Simulation summary

AuCu3-type In₃Y (Pm3̄m, No. 221) | PET-OMat-S (machine-learned potential) | unit cell volume 101.3 Å³ | number of formula units Z 1
Hg₈MoAs₇P₈ (P1, No. 1) | r2SCAN+rVV10 | unit cell volume (24 atoms) 579.4 Å³
MoHf₄Se₅Te₅ (P3m1, No. 156) | r2SCAN+rVV10 | unit cell volume (15 atoms) 402.8 Å³
InLiSe₂ (Pna2₁, No. 33) | WC | cell volume 421.3 Å³ | number of formula units Z 4 | volume per atom 26.33 Å³
Pd6Pt2In (Immm) | HISS | unit cell volume (Z = 2) 275.0 Å³ | volume per atom 15.28 Å³
Al₄Zn₇Ag (P3̄m1, No. 164) | r2SCAN | unit cell volume (Z = 1) 182.5 Å³
AlIn₅P₆ (Pm, No. 6) | HSE06 | volume of the conventional unit cell 296.4 Å³ | number of formula units Z 1
BeMg₃STe₃ (R3m, No. 160) | PBEsol | conventional cell volume (hexagonal axes, 24 atoms) 657.4 Å³
PtZrHf₂Se₇Te (Pm, No. 6) | r2SCAN+D3(BJ) | unit cell volume (12 atoms) 298.3 Å³ | volume per atom 24.86 Å³
Pd3In2As (Cmc21) | PBEsol | volume of the conventional unit cell (24 atoms) 442.3 Å³ | volume per atom 18.43 Å³
Hg₂Sn₂S₃Te (R3m, No. 160) | PBEsol | unit cell volume (hexagonal axes) 732.9 Å³ | number of formula units Z 3 | volume per atom 30.54 Å³
SnSSe (P2₁/m, No. 11) | MACE-MPA-0+D3(BJ) (machine-learned potential) | volume of the conventional unit cell 143.0 Å³ | number of formula units Z 2 | volume per atom 23.83 Å³